Calculations on TaCuZn2 (P4mm) with DFT (PBEsol) yield a density of states within about 0.2 eV of the Fermi energy of 0.398 states/eV per atom, a mean Fermi speed of 6.470 10⁵ m/s, a Voigt–Reuss–Hill shear modulus of 64.85 GPa, a Young's modulus (Voigt–Reuss–Hill average) of 169.4 GPa, a c11 of 229.1 GPa and a c12 of 105.7 GPa.
With HSE06 + SOC, we obtain for CB electrons in ZnCa2N2 (I4/mmm) an absolute Seebeck coefficient S(T = 900 K) at doping level N = 1e+18 cm⁻³ of -759 uV/K, an absolute Seebeck coefficient S(T = 900 K) at doping level N = 1e+19 cm⁻³ of -561 uV/K, an absolute Seebeck coefficient S(T = 900 K) at doping level N = 1e+20 cm⁻³ of -362 uV/K and an absolute Seebeck coefficient S(T = 900 K) at doping level N = 1e+21 cm⁻³ of -167 uV/K.
Calculations on Si substituting for As (Si_As) in RbGe3As3 (Pnma) (site 4c at 0.04 0.25 0.87) with r2SCAN+rVV10 with HSE06 band edges yield an E(0/−) - E_VBM of 0.06 eV and an E_CBM - E(0/−) of 1.16 eV.
With r2SCAN + SOC, we obtain for ordered GaSb0.5P0.5 (P-4m2) (remark: The undoped crystal's own electrons and holes change the coefficient by 10 μV/K or more up to 10¹⁸ per cm³ at 600 K and up to 10¹⁹ at 900 K, and the second set's often at heavier doping and lower temperature too. Those values, of which some even have their sign reversed, hang on the gap, and on giving electrons and holes the same relaxation time. r2SCAN usually makes a gap too narrow. HSE06 gives these bands a gap of 0.68 eV) a Seebeck coefficient along a at zero doping and T = 300 K of -164 uV/K, a Seebeck coefficient along a at zero doping and T = 600 K of -131 uV/K, a Seebeck coefficient along a at zero doping and T = 900 K of -102 uV/K, a thermopower S (undoped, c direction, 300 K) of -410 uV/K, a thermopower S (undoped, c direction, 600 K) of -199 uV/K and a thermopower S (undoped, c direction, 900 K) of -118 uV/K.
With r2SCAN+rVV10 with HSE06 band edges, we obtain for R-3c Al2O3(0001) on R-3m LiCoO2(0001) a ΔE_v (Al2O3 relative to LiCoO2) of -0.256 eV and a ΔE_c (Al2O3 relative to LiCoO2) of 3.69 eV.
Calculations on CaCr2Se4 (P2/m) with r2SCAN meta-GGA yield an average on-site IFC (Ca) of 72 N/m, an average on-site IFC (Cr) of 158 N/m and an average on-site IFC (Se) of 115 N/m.
With r2SCAN meta-GGA, we obtain for neutral antisite P on the Ga sublattice (P_Ga) in AlGaPSb (P-4m2) (32-atom cell, from the pure elements) a defect formation energy of 2.3 eV.
With r2SCAN meta-GGA, we obtain for AlGaZn6Ba2 (C2/m) a Bader partial charge averaged over Ba sites of 1.21 e, a Bader partial charge averaged over Zn sites of -0.41 e, a Bader partial charge averaged over Ga sites of -0.44 e and a Bader partial charge averaged over Al sites of 0.52 e.
Calculations on TiSnO4 (Cmmm) with r2SCAN meta-GGA yield an O 2p orbital occupancy per atom of 5.0 and a mean energy of the filled oxygen 2p states measured from the valence band edge of -2.65 eV.
Calculations on Sn2Ga3IrSc3 (P-62m) with r2SCAN meta-GGA yield a Sc 3d partial density of states at the Fermi level per eV per Sc atom of 0.52, an Ir 5d partial density of states at the Fermi level per eV per Ir atom of 0.13, a Ga 4s partial density of states at the Fermi level per eV per Ga atom of 0.017, a Ga 4p partial density of states at the Fermi level per eV per Ga atom of 0.099, a Sn 5s partial density of states at the Fermi level per eV per Sn atom of 0.007 and a Sn 5p partial density of states at the Fermi level per eV per Sn atom of 0.078.
With r2SCAN meta-GGA, we obtain for Au2PdBa2 (C2/m) a 450 nm reflectance of 34 %, a 550 nm reflectance of 38 %, a 633 nm reflectance of 43 % and a 650 nm reflectance of 44 %.
Calculations on SnTl2F4 (P2_1/m) with r2SCAN meta-GGA yield a shortest Sn–F distance of 2.04 angstrom and a shortest Tl–F distance of 2.52 angstrom.
Calculations on Al2Cu2Ni (C2/c) with r2SCAN meta-GGA yield a Ni 3d partial density of states at the Fermi level per eV per Ni atom of 0.42, a Cu 3d partial density of states at the Fermi level per eV per Cu atom of 0.096 and an Al 3p partial density of states at the Fermi level per eV per Al atom of 0.32.
With r2SCAN meta-GGA, we obtain for LaGa2 on BP(001) an interfacial energy σ of 0.50 J/m2.
Calculations on C14H11NO (P-1) with r2SCAN+rVV10 yield an electron effective mass of 3.50 m_0.
With vdW-DF, we obtain for Al substituting for Ni (Al_Ni) (site 3 of 3) in Ni5Ba6O15 (R32) (1 in 5) a M_tot per cell of 3 Bohr magnetons and a largest on-site spin moment of 1.722 Bohr magnetons.
With r2SCAN with HSE06 band edges, we obtain for Cl substituting for O (Cl_O) in barium phosphate (R-3m) (site 6c at 0 0 0.33, in the growth that favours it most) (remark: further charges may be stable) a formation energy (E_F = E_g/2) of 2.56 eV.
With DFT (PBEsol), we obtain for InAlGa2Sb4 (Amm2) (remark: doubtful: the gap is so narrow that the bands may be crossed or inverted) a calculated VBM–CBM gap of 0.0 eV.
Calculations on Sc6Ge2PTe3 (C2/m) with r2SCAN meta-GGA yield an average Bader volume of Sc of 11.8 Å3, an average Bader volume of Ge of 31.8 Å3, an average Bader volume of P of 29.9 Å3 and an average Bader volume of Te of 36.8 Å3.
Calculations on FeV2S4 (P1) with r2SCAN meta-GGA yield an average Bader volume of Fe of 10.2 Å3, an average Bader volume of V of 9.5 Å3 and an average Bader volume of S of 21.7 Å3.
With r2SCAN meta-GGA, we obtain for V2ZnS4 (Ima2) an rms displacement u_rms of S along [100] at T = 298 K of 0.079 angstrom, an rms displacement of S along the b axis at 298 K of 0.080 angstrom and a root mean square atomic displacement (S, ∥ c, 298 K) of 0.079 angstrom.
With r2SCAN+U, we obtain for Na3FeP2O8 (C2/c) a convex hull distance ΔE_hull of 0.0 meV atom⁻¹ and a mass per unit volume of 3.31 g/cm³.
With r2SCAN meta-GGA, we obtain for Rh2Mg3Si (Fd-3m) a bulk modulus B_0 of 113 GPa.
With r2SCAN+U, we obtain for manganese(II) arsenate (P2_1/c) (at 300 K) a lattice thermal conductivity along the a axis of 1.4 W/(m K), a κ_ph ∥ b of 1.5 W/(m K) and a c-axis phonon thermal conductivity k_ph of 1.1 W/(m K).
With rVV10, we obtain for Ga2Fe2O5 (P-3m1) (remark: without LO-TO splitting) a highest phonon wavenumber at q = 0 (without LO–TO splitting) of 619 cm⁻¹.
Calculations on CsKZnSn (P21/m) with r2SCAN meta-GGA yield a cesium electric field gradient (V_zz) of -4.80 ×10²¹ V/m², a (V_xx − V_yy)/V_zz at the Cs site of 0.51, an absolute value of the nuclear quadrupole coupling constant of cesium of 0.398 MHz, a highest Cs NQR frequency of 0.083 MHz, a potassium electric field gradient (V_zz) of 0.68 ×10²¹ V/m² and a (V_xx − V_yy)/V_zz at the K site of 0.05.
Calculations on Zn3SrSb3 (R-3) with r2SCAN+rVV10 yield a ΔE_f of -0.4 eV per atom.
With r2SCAN+rVV10, we obtain for HgPbCsCl5 (C2/c) a calculated E_g^dir of 2.64 eV and a calculated band gap with SOC of 2.43 eV.
With HSE06 hybrid DFT, we obtain for Ga3AlP2As2 (P3m1) a calculated minimum direct band gap of 1.832 eV.
Calculations on PdMnRbCl6 (Cm) with r2SCAN+U+rVV10 yield an electron effective mass m_n* (density of states) of 3.1 m_0, a CB effective density of states at room temperature of 1.4e+20 per cm³, a gap to the next-higher conduction band in the same spin channel of 0.74 eV, an effective mass (holes) of 0.87 m_0, a DOS effective mass m*_DOS (holes) of 3.6 m_0 and an effective density of states for holes at room temperature of 1.7e+20 per cm³.
With r2SCAN + SOC, we obtain for holes in Bi2GeS4 (R-3m) (remark: The undoped crystal's own electrons and holes change the coefficient by 10 μV/K or more up to 10¹⁸ per cm³ at 600 K and up to 10¹⁹ at 900 K, and the second set's often at heavier doping and lower temperature too. Those values hang on the gap, and on giving electrons and holes the same relaxation time. r2SCAN usually makes a gap too narrow. HSE06 gives these bands a gap of 0.73 eV) an absolute Seebeck coefficient S(T = 300 K) at doping level N = 1e+18 cm⁻³ of 569 uV/K, an absolute Seebeck coefficient S(T = 300 K) at doping level N = 1e+19 cm⁻³ of 373 uV/K, an absolute Seebeck coefficient S(T = 300 K) at doping level N = 1e+20 cm⁻³ of 197 uV/K and an absolute Seebeck coefficient S(T = 300 K) at doping level N = 1e+21 cm⁻³ of 93 uV/K.
With N12-SX, we obtain for GaCuY2 (Fm-3m) a calculated VBM–CBM gap of 0.0 eV.